r2SCAN+U run on orthorhombic trinickel bis(arsenate) finished: one-dimensional r.m.s. amplitude of vibration of nickel atoms at 0 K = 0.039 Å, one-dimensional r.m.s. amplitude of vibration of arsenic atoms at 0 K = 0.033 Å, one-dimensional r.m.s. amplitude of vibration of oxygen atoms at 0 K = 0.053 Å
r2SCAN meta-GGA run on Gd4O12Zr3 (P1, No. 1) finished: one-dimensional r.m.s. amplitude of vibration of gadolinium atoms at 0 K = 0.030 Å, one-dimensional r.m.s. amplitude of vibration of zirconium atoms at 0 K = 0.033 Å, one-dimensional r.m.s. amplitude of vibration of oxygen atoms at 0 K = 0.055 Å
r2SCAN meta-GGA run on InMg2N4Sb (Pmn2_1, No. 31) finished: one-dimensional r.m.s. amplitude of vibration of magnesium atoms at 0 K = 0.050 Å, one-dimensional r.m.s. amplitude of vibration of indium atoms at 0 K = 0.034 Å, one-dimensional r.m.s. amplitude of vibration of antimony atoms at 0 K = 0.030 Å, one-dimensional r.m.s. amplitude of vibration of nitrogen atoms at 0 K = 0.053 Å
r2SCAN+U run on Mg14O16SrV (Pmmm, No. 47) finished: one-dimensional r.m.s. amplitude of vibration of strontium atoms at 0 K = 0.035 Å, one-dimensional r.m.s. amplitude of vibration of magnesium atoms at 0 K = 0.050 Å, one-dimensional r.m.s. amplitude of vibration of vanadium atoms at 0 K = 0.037 Å, one-dimensional r.m.s. amplitude of vibration of oxygen atoms at 0 K = 0.055 Å
r2SCAN meta-GGA run on FePt3O8 (P63mc) finished: one-dimensional r.m.s. amplitude of vibration of iron atoms at 0 K = 0.040 Å, one-dimensional r.m.s. amplitude of vibration of platinum atoms at 0 K = 0.025 Å, one-dimensional r.m.s. amplitude of vibration of oxygen atoms at 0 K = 0.051 Å
r2SCAN meta-GGA run on baghdadite (Ca3O9Si2Zr) finished: one-dimensional r.m.s. amplitude of vibration of calcium atoms at 0 K = 0.048 Å, one-dimensional r.m.s. amplitude of vibration of zirconium atoms at 0 K = 0.034 Å, one-dimensional r.m.s. amplitude of vibration of silicon atoms at 0 K = 0.041 Å, one-dimensional r.m.s. amplitude of vibration of oxygen atoms at 0 K = 0.059 Å
r2SCAN meta-GGA run on IrSnY (Pnma, No. 62) finished: one-dimensional r.m.s. amplitude of vibration of yttrium atoms at 0 K = 0.040 Å, one-dimensional r.m.s. amplitude of vibration of iridium atoms at 0 K = 0.032 Å, one-dimensional r.m.s. amplitude of vibration of tin atoms at 0 K = 0.035 Å
r2SCAN meta-GGA run on black zinc diphosphide finished: one-dimensional r.m.s. amplitude of vibration of zinc atoms at 0 K = 0.045 Å, one-dimensional r.m.s. amplitude of vibration of phosphorus atoms at 0 K = 0.047 Å
r2SCAN meta-GGA run on lithium hexafluoroniobate (R-3, No. 148) finished: one-dimensional r.m.s. amplitude of vibration of lithium atoms at 0 K = 0.091 Å, one-dimensional r.m.s. amplitude of vibration of niobium atoms at 0 K = 0.040 Å, one-dimensional r.m.s. amplitude of vibration of fluorine atoms at 0 K = 0.071 Å
r2SCAN meta-GGA run on BrH3Li4O3 (P2_1/m, No. 11) finished: one-dimensional r.m.s. amplitude of vibration of lithium atoms at 0 K = 0.088 Å, one-dimensional r.m.s. amplitude of vibration of oxygen atoms at 0 K = 0.070 Å, one-dimensional r.m.s. amplitude of vibration of hydrogen atoms at 0 K = 0.151 Å, one-dimensional r.m.s. amplitude of vibration of bromine atoms at 0 K = 0.055 Å
r2SCAN meta-GGA run on EuOs2P2 (I4/mmm) finished: one-dimensional r.m.s. amplitude of vibration of europium atoms at 0 K = 0.038 Å, one-dimensional r.m.s. amplitude of vibration of osmium atoms at 0 K = 0.030 Å, one-dimensional r.m.s. amplitude of vibration of phosphorus atoms at 0 K = 0.045 Å
r2SCAN+rVV10 run on tetragonal tin(II) oxide finished: one-dimensional r.m.s. amplitude of vibration of tin atoms at 0 K = 0.038 Å, one-dimensional r.m.s. amplitude of vibration of oxygen atoms at 0 K = 0.060 Å
r2SCAN+rVV10 run on Sn2P2Se6 (P21/c) finished: one-dimensional r.m.s. amplitude of vibration of tin atoms at 0 K = 0.052 Å, one-dimensional r.m.s. amplitude of vibration of phosphorus atoms at 0 K = 0.048 Å, one-dimensional r.m.s. amplitude of vibration of selenium atoms at 0 K = 0.048 Å
r2SCAN+U run on Ag2FeGaO4 (P-3m1) finished: one-dimensional r.m.s. amplitude of vibration of silver atoms at 0 K = 0.040 Å, one-dimensional r.m.s. amplitude of vibration of iron atoms at 0 K = 0.040 Å, one-dimensional r.m.s. amplitude of vibration of gallium atoms at 0 K = 0.036 Å, one-dimensional r.m.s. amplitude of vibration of oxygen atoms at 0 K = 0.052 Å
r2SCAN meta-GGA run on InLaS3 (Pnma, No. 62) finished: one-dimensional r.m.s. amplitude of vibration of lanthanum atoms at 0 K = 0.038 Å, one-dimensional r.m.s. amplitude of vibration of indium atoms at 0 K = 0.039 Å, one-dimensional r.m.s. amplitude of vibration of sulfur atoms at 0 K = 0.052 Å
r2SCAN meta-GGA run on cubic double perovskite barium zinc tungstate finished: one-dimensional r.m.s. amplitude of vibration of barium atoms at 0 K = 0.035 Å, one-dimensional r.m.s. amplitude of vibration of zinc atoms at 0 K = 0.043 Å, one-dimensional r.m.s. amplitude of vibration of tungsten atoms at 0 K = 0.026 Å, one-dimensional r.m.s. amplitude of vibration of oxygen atoms at 0 K = 0.058 Å
r2SCAN+rVV10 run on AgLaSb2 (P4/nmm, No. 129) finished: one-dimensional r.m.s. amplitude of vibration of lanthanum atoms at 0 K = 0.035 Å, one-dimensional r.m.s. amplitude of vibration of silver atoms at 0 K = 0.045 Å, one-dimensional r.m.s. amplitude of vibration of antimony atoms at 0 K = 0.039 Å
r2SCAN meta-GGA run on Ag2As2CaSr (P-3m1, No. 164) finished: one-dimensional r.m.s. amplitude of vibration of strontium atoms at 0 K = 0.045 Å, one-dimensional r.m.s. amplitude of vibration of calcium atoms at 0 K = 0.056 Å, one-dimensional r.m.s. amplitude of vibration of silver atoms at 0 K = 0.046 Å, one-dimensional r.m.s. amplitude of vibration of arsenic atoms at 0 K = 0.046 Å
r2SCAN meta-GGA run on Ni3PdSi4 (P21/m) finished: one-dimensional r.m.s. amplitude of vibration of nickel atoms at 0 K = 0.040 Å, one-dimensional r.m.s. amplitude of vibration of palladium atoms at 0 K = 0.034 Å, one-dimensional r.m.s. amplitude of vibration of silicon atoms at 0 K = 0.048 Å
r2SCAN+rVV10 run on MnTe4Y2 (Fd-3m, No. 227) finished: one-dimensional r.m.s. amplitude of vibration of yttrium atoms at 0 K = 0.044 Å, one-dimensional r.m.s. amplitude of vibration of manganese atoms at 0 K = 0.051 Å, one-dimensional r.m.s. amplitude of vibration of tellurium atoms at 0 K = 0.042 Å
r2SCAN meta-GGA run on B9MgN (R-3m, No. 166) finished: one-dimensional r.m.s. amplitude of vibration of magnesium atoms at 0 K = 0.062 Å, one-dimensional r.m.s. amplitude of vibration of boron atoms at 0 K = 0.050 Å, one-dimensional r.m.s. amplitude of vibration of nitrogen atoms at 0 K = 0.045 Å
r2SCAN meta-GGA run on Ca3Ge5O14Zn (P321, No. 150) finished: one-dimensional r.m.s. amplitude of vibration of calcium atoms at 0 K = 0.051 Å, one-dimensional r.m.s. amplitude of vibration of zinc atoms at 0 K = 0.043 Å, one-dimensional r.m.s. amplitude of vibration of germanium atoms at 0 K = 0.038 Å, one-dimensional r.m.s. amplitude of vibration of oxygen atoms at 0 K = 0.060 Å
r2SCAN meta-GGA run on Cd2MgO3 (Cmc2_1, No. 36) finished: one-dimensional r.m.s. amplitude of vibration of magnesium atoms at 0 K = 0.051 Å, one-dimensional r.m.s. amplitude of vibration of cadmium atoms at 0 K = 0.041 Å, one-dimensional r.m.s. amplitude of vibration of oxygen atoms at 0 K = 0.057 Å
r2SCAN+U run on CoGaNiO4 (P4_122, No. 91) finished: one-dimensional r.m.s. amplitude of vibration of nickel atoms at 0 K = 0.037 Å, one-dimensional r.m.s. amplitude of vibration of cobalt atoms at 0 K = 0.032 Å, one-dimensional r.m.s. amplitude of vibration of gallium atoms at 0 K = 0.035 Å, one-dimensional r.m.s. amplitude of vibration of oxygen atoms at 0 K = 0.049 Å